compound  space group  method  result
Cu3SeS  Ama2  r2SCAN  average Bader charge of Cu 0.48 e; average Bader charge of Se -0.64 e; average Bader charge of S -0.81 e
AuPdNi2Sc4  R-3m  r2SCAN  average Bader charge of Sc 1.57 e; average Bader charge of Ni -1.28 e; average Bader charge of Pd -1.77 e; average Bader charge of Au -1.92 e
InPtNi2  I4/mmm  r2SCAN  average Bader charge of Ni 0.05 e; average Bader charge of Pt -0.83 e; average Bader charge of In 0.73 e
RuBiO4  Cmcm  r2SCAN  average Bader charge of Bi 2.02 e; average Bader charge of Ru 2.17 e; average Bader charge of O -1.05 e
YRbI4  C2/c  r²SCAN+rVV10  average Bader charge of Rb 0.85 e; average Bader charge of Y 1.98 e; average Bader charge of I -0.71 e
Pt2ScSi  Cmcm  r2SCAN  average Bader charge of Sc 1.70 e; average Bader charge of Pt -1.28 e; average Bader charge of Si 0.86 e
Ba2Ga5Al3  Ibam  r2SCAN  average Bader charge of Ba 1.19 e; average Bader charge of Ga -0.93 e; average Bader charge of Al 0.75 e
Zn5Cu3Y2  P-4m2  r2SCAN  average Bader charge of Y 1.73 e; average Bader charge of Cu -0.60 e; average Bader charge of Zn -0.33 e
RhMnGe  Ima2  r2SCAN  average Bader charge of Mn 0.87 e; average Bader charge of Rh -0.69 e; average Bader charge of Ge -0.18 e
SnGe2F6  C2/c  r²SCAN+rVV10  average Bader charge of Sn 1.66 e; average Bader charge of Ge 1.50 e; average Bader charge of F -0.78 e
Ni5Pt6  P1  r2SCAN  average Bader charge of Ni 0.40 e; average Bader charge of Pt -0.33 e
Cu6ScY2  P6/mmm  r2SCAN  average Bader charge of Y 1.65 e; average Bader charge of Sc 1.61 e; average Bader charge of Cu -0.82 e